formula, space group, method, result
LiSb3O4Cl2, Amm2, B1WC, unit-cell volume (Z = 2) 316.9 Å³
TaNb2WO6, R3, HSE12, "cell volume (hexagonal axes, 30 atoms) 332.9 Å³"
SiGe, R3m, MACE-MPA-0 (machine-learned potential), unit cell volume (hexagonal axes) 652.2 Å³; number of formula units Z 15; volume per atom 21.74 Å³
ZrHf2SeS5, Cm, rev-vdW-DF2, volume of the conventional unit cell 407.5 Å³; number of formula units Z 2
rock-salt InP, -, PET-OMAD-S (machine-learned potential), volume of the conventional unit cell 162.9 Å³; number of atoms in the cell 8; volume per atom 20.36 Å³
La4FeSb2S10, Pbcm, revPBE, cell volume V 1581 Å³; number of atoms in the cell 68
Ba2HfZrS6, Fm-3m, r2SCAN+rVV10, unit cell volume 996.8 Å³; number of formula units Z 4
Na6MgCH4Cl8, F-43m, r2SCAN, unit cell volume (80 atoms) 1515 Å³
BaAgBi, P63/mmc, GAM, cell volume (Z = 2) 221.1 Å³; volume per atom 36.85 Å³
NaMo3Te9, Cm, r2SCAN+rVV10, unit cell volume 771.9 Å³; number of formula units Z 2
Sc3AlO, Cmmm, LDA, cell volume V 319.7 Å³; number of atoms in the cell 20; volume per atom 15.98 Å³
Zr4Se7S, Cm, BEEF-vdW, unit cell volume 668.7 Å³; number of atoms in the cell 24
Ca2Sn3O8, C2/m, MACE-MPA-0 (machine-learned potential), cell volume (Z = 2) 373.5 Å³
Rb2LaThO3N, Pbcm, r2SCAN+rVV10, unit cell volume (32 atoms) 630.7 Å³; volume per atom 19.71 Å³
AuTl2, I4/mcm, r2SCAN, unit cell volume 306.8 Å³; number of formula units Z 4
beta-K3AlF6, I4/m, r2SCAN, volume of the unit cell 1515 Å³; number of formula units Z 10; volume per atom 15.15 Å³
Sc5AlN6, C2/m, PET-MAD-S 1.6 (machine-learned potential), unit cell volume 259.3 Å³; number of atoms in the cell 24
FeSi-type MnSi, -, r2SCAN, unit cell volume 94.59 Å³; number of formula units Z 4
NbGa3, I4/mmm, PBE, cell volume 129.4 Å³; number of atoms in the cell 8
Y2CdP2Br2, R3m, r2SCAN, volume of the unit cell (hexagonal axes) 1236 Å³; number of formula units Z 6
TiAuGa, F-43m, LDA, unit cell volume 213.3 Å³; number of formula units Z 4; volume per atom 17.77 Å³
Co2HfSnO6, P3, r2SCAN+U+rVV10, volume of the unit cell (Z = 3) 339.3 Å³
C4H9NO2Se, P-1, r2SCAN+D3(BJ), cell volume (Z = 2) 300.7 Å³
Mg2ZnBeTe4, Pc, r2SCAN+rVV10, unit cell volume (32 atoms) 931.2 Å³